{"formula": "hexagonal Ir3Sn2Sr", "sg": "P6/mmm", "xc": "r2SCAN", "electric field gradient V_zz at Sr [×10²¹ V/m²]": 1.04, "EFG asymmetry parameter η at the Sr site": 0.00, "modulus of the strontium nuclear quadrupole coupling e²Qq/h [MHz]": 7.67, "highest Sr NQR frequency [MHz]": 1.28, "electric field gradient V_zz at Sn [×10²¹ V/m²]": -15.4, "EFG asymmetry parameter η at the Sn site": 0.00}
{"formula": "orthorhombic Ge6NbZr2", "sg": "C222", "xc": "r2SCAN", "electric field gradient V_zz at Zr [×10²¹ V/m²]": 1.75, "EFG asymmetry parameter η at the Zr site": 0.77, "modulus of the zirconium nuclear quadrupole coupling e²Qq/h [MHz]": 7.43, "highest Zr NQR frequency [MHz]": 2.04, "electric field gradient V_zz at Nb [×10²¹ V/m²]": -3.30, "EFG asymmetry parameter η at the Nb site": 0.01}
{"formula": "orthorhombic Pd5Pt6Ta", "sg": "Immm", "xc": "r2SCAN", "electric field gradient V_zz at Ta [×10²¹ V/m²]": -5.20, "EFG asymmetry parameter η at the Ta site": 0.37, "modulus of the tantalum nuclear quadrupole coupling e²Qq/h [MHz]": 398, "highest Ta NQR frequency [MHz]": 84.2}
{"formula": "LaRhZn", "sg": "Pnma", "xc": "r2SCAN", "electric field gradient V_zz at La [×10²¹ V/m²]": 4.10, "EFG asymmetry parameter η at the La site": 0.67, "modulus of the lanthanum nuclear quadrupole coupling e²Qq/h [MHz]": 20.4, "highest La NQR frequency [MHz]": 4.17, "electric field gradient V_zz at Rh [×10²¹ V/m²]": -9.49, "EFG asymmetry parameter η at the Rh site": 0.71}